NiPdAlF₆ (nickel palladium aluminum fluoride) in C2/c was studied in r2SCAN+U, where its maximum spin moment within an atomic sphere equals 1.74 Bohr magnetons and its total energy of the lowest non-AM ordering minus that of the lowest AM ordering equals -74 meV per magnetic atom.
Within r2SCAN, V₁₂FeGe₃ (vanadium iron germanide) in Pmmm is found to have a largest atomic magnetic moment of 1.67 Bohr magnetons, a μ0M of 0.04 T, a Fermi-level spin polarization magnitude of 9 % and an energy advantage of parallel spin alignment over the best alternative arrangement of 5 meV per magnetic atom.